DFT results

AgGa4Al5 (C2/m) by DFT-r2SCAN -> unscreened plasma energy of the conduction electrons 9.19 eV, smallest principal value of unscreened ħω_p 7.92 eV, energy of the lowest-lying plasmon 14.50 eV, plasmonic FOM (−Re ε/Im ε) at 633 nm 2.6, solar absorptance at zero transmittance 9 %, fraction of daylight transmitted by a 10-nm-thick film 9 %